First-principles data

At the GGA-PBEsol level, Na2AsH [I4mm] shows a bulk modulus B$_0$ of 20 GPa.
At the r2SCAN+U level, BaCr$_2$GaO$_8$ [P-3] shows a bulk modulus B$_0$ of 38 GPa.
At the r²SCAN level, AlGe$_2$La$_2$ [C2/m] shows a bulk modulus B$_0$ of 66 GPa.
At the r²SCAN level, GeIr$_2$O$_6$ [P-42$_1$m] shows a bulk modulus B$_0$ of 278 GPa.
At the r²SCAN level, AuO$_2$ [P4$_2$/mnm] shows a bulk modulus B$_0$ of 199 GPa.
According to r²SCAN, La5Al2Ge [I4/mcm] has a bulk modulus B$_0$ of 46 GPa.
At the PET-MAD-S 1.6+D3(BJ) (machine-learned potential) level, CdMg$_3$O$_4$ [Imm2] shows a bulk modulus B$_0$ of 134 GPa.
At the r²SCAN level, CrMn$_4$Mo [F-43m] shows a bulk modulus B$_0$ of 90 GPa.
At the r²SCAN level, Na$_3$Cu(NO$_3$)(P$_2$O$_7$)·3H$_2$O [P2$_1$/m] shows a bulk modulus B$_0$ of 33 GPa.
According to GGA-PBEsol, Ag$_7$Pb [Fm-3m] has a bulk modulus B$_0$ of 101 GPa.
According to r2SCAN+U, SrLa2Co3O9 [C2/c] has a bulk modulus B$_0$ of 156 GPa.
At the r²SCAN level, Ga$_3$Hf$_3$Ta$_2$ [P6$_3$/mcm] shows a bulk modulus B$_0$ of 155 GPa.